Simulation summary

Formula	Space group	Method	Calculated excess of the least direct gap over the band gap by DD-RSH-CAM [eV]
Zn2GeSiN4	P21	DD-RSH-CAM with spin-orbit coupling	0.00
thortveitite (Sc2Si2O7)	-	DD-RSH-CAM	0.09